Simulation summary

two-layer pseudowollastonite (CaSiO3) (space group C2/c), (10-1) surface
functional: DFT-r2SCAN
adsorption energy of NH3 at a cation site: -0.98 eV